Calculated properties

crystal & symmetry & case & functional & remark & result \\
\hline
3R-CuLaO$_2$ & - & point defect O$_\text{i}$ & r2SCAN with HSE06 band edges & further charges may be stable & number of unpaired electrons in the 0 charge state 2; number of unpaired electrons in the -1 charge state 1; number of unpaired electrons in the -2 charge state 0.00 \\
orthorhombic SrIn$_2$S$_4$ (strontium indium sulfide) & No. 70 & point defect V$_\text{S}$, Wyckoff position 32h (0.0, 0.09, 0.5) & r2SCAN+rVV10 with HSE06 band edges & further charges may be stable & number of unpaired electrons in the +2 charge state 0.00; number of unpaired electrons in the 0 charge state 0.00; number of unpaired electrons in the -1 charge state 1 \\
tetragonal ZnHgTe$_2$ & No. 115 & point defect Te$_\text{Zn}$ & r2SCAN+rVV10 with HSE06 band edges & further charges may be stable & number of unpaired electrons in the +2 charge state 0.00; number of unpaired electrons in the +1 charge state 1; number of unpaired electrons in the 0 charge state 0.00 \\
rhombohedral Sc$_6$TeO$_{12}$ & No. 148 & point defect C$_\text{O}$, on the 18f position with (x, y, z) = (0.03, 0.19, 0.88) & r2SCAN with HSE06 band edges & - & number of unpaired electrons in the -2 charge state 0.00 \\
MgHgTe2 & I-42d & Mg vacancy & r2SCAN+rVV10 with HSE06 band edges & further charges may be stable & number of unpaired electrons in the +2 charge state 0.00; number of unpaired electrons in the 0 charge state 0.00; number of unpaired electrons in the -1 charge state 1; number of unpaired electrons in the -2 charge state 0.00 \\
monoclinic ZrAc$_2$Cs$_2$Se$_6$ & No. 12 & point defect N$_\text{Se}$, lattice site 4i, frac. coords [0.23, 0, 0.31] & r2SCAN+rVV10 with HSE06 band edges & - & number of unpaired electrons in the +2 charge state 1; number of unpaired electrons in the +1 charge state 0.00; number of unpaired electrons in the 0 charge state 1; number of unpaired electrons in the -1 charge state 0.00 \\
CaAs2O6 & P-31m & As vacancy & r2SCAN with HSE06 band edges & - & number of unpaired electrons in the -5 charge state 0.00 \\
orthorhombic Y$_2$BaTe$_4$ & No. 62 & point defect Y$_\text{i}$ & r2SCAN+rVV10 with HSE06 band edges & - & number of unpaired electrons in the +3 charge state 0.00; number of unpaired electrons in the +2 charge state 1; number of unpaired electrons in the +1 charge state 2 \\
orthorhombic InBa$_2$SbSe$_5$ & No. 36 & point defect Sb$_\text{In}$ & r2SCAN+rVV10 with HSE06 band edges & further charges may be stable; By its imaginary polar vibration the perfect crystal would distort at 0 K, and these numbers are for the undistorted form & number of unpaired electrons in the +2 charge state 0.00; number of unpaired electrons in the +1 charge state 1; number of unpaired electrons in the 0 charge state 0.00 \\
Sr3P6O6N8 & P-3 & C on O's site & r2SCAN with HSE06 band edges & - & number of unpaired electrons in the -2 charge state 0.00 \\
tetragonal BiCa$_2$SrN & No. 123 & point defect C$_\text{N}$ & r2SCAN+rVV10 with HSE06 band edges & - & number of unpaired electrons in the 0 charge state 1; number of unpaired electrons in the -1 charge state 0.00 \\
tetragonal DyPS₄ & No. 142 & V_S center, at (x, y, z) = (0.09, 0.11, 0.0), Wyckoff 32g & r2SCAN with HSE06 band edges & further charges may be stable & number of unpaired electrons in the +2 charge state 0.00; number of unpaired electrons in the +1 charge state 1; number of unpaired electrons in the 0 charge state 0.00 \\
monoclinic Al$_2$Ge$_2$O$_7$ & No. 15 & point defect Si$_\text{Al}$ & r2SCAN with HSE06 band edges & - & number of unpaired electrons in the +1 charge state 0.00; number of unpaired electrons in the 0 charge state 1; number of unpaired electrons in the -1 charge state 0.00 \\
monoclinic Sb$_2$OTe$_2$ & No. 12 & point defect V$_\text{Te}$, lattice site 4i, frac. coords [0.35, 0, 0.41] & r2SCAN+rVV10 with HSE06 band edges & further charges may be stable & number of unpaired electrons in the +2 charge state 0.00; number of unpaired electrons in the +1 charge state 1 \\
triclinic GaZn$_3$AgS$_5$ & No. 1 & point defect Ga$_\text{Zn}$, Wyck. 1a, frac. coords. 0.5 0.34 1.0 & r2SCAN with HSE06 band edges & further charges may be stable & number of unpaired electrons in the +1 charge state 0.00; number of unpaired electrons in the 0 charge state 1 \\
alpha-alumina & No. 167 & substitutional vanadium on the Al site & r2SCAN with HSE06 band edges & - & number of unpaired electrons in the +2 charge state 0.00; number of unpaired electrons in the +1 charge state 1; number of unpaired electrons in the 0 charge state 2; number of unpaired electrons in the -1 charge state 3 \\
double perovskite CaBa$_2$TeO$_6$ & - & point defect Ba$_\text{Ca}$ & r2SCAN with HSE06 band edges & further charges may be stable & number of unpaired electrons in the +1 charge state 1; number of unpaired electrons in the 0 charge state 0.00 \\
tetragonal AlZn$_2$AgS$_4$ & No. 121 & point defect In$_\text{Zn}$ & r2SCAN with HSE06 band edges & further charges may be stable & number of unpaired electrons in the +1 charge state 0.00; number of unpaired electrons in the 0 charge state 1 \\
monoclinic Mg$_6$Se$_5$S & No. 12 & point defect V$_\text{Se}$, Wyckoff site 4g, x = 0, y = 0.33, z = 0 & r2SCAN with HSE06 band edges & further charges may be stable & number of unpaired electrons in the +2 charge state 0.00; number of unpaired electrons in the +1 charge state 1; number of unpaired electrons in the 0 charge state 0.00 \\
wolframite-type scandium niobate & - & point defect W$_\text{Nb}$ & r2SCAN with HSE06 band edges & - & number of unpaired electrons in the +1 charge state 0.00; number of unpaired electrons in the 0 charge state 1; number of unpaired electrons in the -1 charge state 0.00; number of unpaired electrons in the -2 charge state 1; number of unpaired electrons in the -3 charge state 0.00 \\
monoclinic CdCu$_2$GeTeS$_3$ & No. 8 & point defect Fe$_\text{Cu}$ & r2SCAN with HSE06 band edges & - & number of unpaired electrons in the +1 charge state 4; number of unpaired electrons in the 0 charge state 3 \\
monoclinic SrSiN$_2$ & No. 14 & point defect Si$_\text{N}$, Wyckoff position 4e at (0.28, 0.73, 0.12) & r2SCAN with HSE06 band edges & further charges may be stable & number of unpaired electrons in the +3 charge state 0.00; number of unpaired electrons in the 0 charge state 1; number of unpaired electrons in the -1 charge state 0.00 \\
rutile tin dioxide & No. 136 & point defect Ca$_\text{Sn}$ & r2SCAN with HSE06 band edges & - & number of unpaired electrons in the -1 charge state 1; number of unpaired electrons in the -2 charge state 0.00 \\
cubic ZnTe (zinc telluride) & No. 216 & point defect Cr$_\text{i}$ & r2SCAN+rVV10 with HSE06 band edges & - & number of unpaired electrons in the +2 charge state 4; number of unpaired electrons in the +1 charge state 5 \\
rhombohedral Ti$_3$Y$_4$GeO$_{14}$ & No. 166 & point defect Al$_\text{Ge}$ & r2SCAN with HSE06 band edges & further charges may be stable & number of unpaired electrons in the +2 charge state 1; number of unpaired electrons in the -1 charge state 0.00 \\
orthorhombic Zn$_3$LaAs$_3$ & No. 62 & point defect Zr$_\text{La}$ & r2SCAN with HSE06 band edges & further charges may be stable & number of unpaired electrons in the +1 charge state 0.00; number of unpaired electrons in the 0 charge state 1 \\
tetragonal Be$_5$Te$_3$Se$_2$ & No. 119 & point defect Te$_\text{i}$ & r2SCAN with HSE06 band edges & further charges may be stable & number of unpaired electrons in the +2 charge state 0.00; number of unpaired electrons in the 0 charge state 0.00; number of unpaired electrons in the -1 charge state 1 \\
monoclinic NbAlBaO$_5$ & No. 15 & point defect V$_\text{O}$, on the 8f position with (x, y, z) = (0.2, 0.43, 0.9) & r2SCAN with HSE06 band edges & further charges may be stable & number of unpaired electrons in the +2 charge state 0.00; number of unpaired electrons in the +1 charge state 1 \\
Mg2Ge3O8 & C2/m & Sb on Ge's site, site 4h at 0 0.26 0.5 & r2SCAN with HSE06 band edges & - & number of unpaired electrons in the +1 charge state 0.00; number of unpaired electrons in the 0 charge state 1; number of unpaired electrons in the -1 charge state 0.00 \\
monoclinic In$_5$Bi$_3$S$_{12}$ & No. 12 & point defect S$_\text{Bi}$, lattice site 4i, frac. coords [0.32, 0, 0.77] & r2SCAN with HSE06 band edges & - & number of unpaired electrons in the +1 charge state 0.00; number of unpaired electrons in the 0 charge state 1; number of unpaired electrons in the -1 charge state 0.00 \\
Sr6TiO8 & Fm-3m & Ti vacancy & r2SCAN with HSE06 band edges & - & number of unpaired electrons in the +1 charge state 1; number of unpaired electrons in the 0 charge state 0.00; number of unpaired electrons in the -2 charge state 2; number of unpaired electrons in the -3 charge state 1; number of unpaired electrons in the -4 charge state 0.00 \\
tetragonal AgGaGeS$_4$ (AGGS) & No. 82 & point defect V$_\text{Ag}$ & r2SCAN with HSE06 band edges & further charges may be stable & number of unpaired electrons in the 0 charge state 1; number of unpaired electrons in the -1 charge state 0.00 \\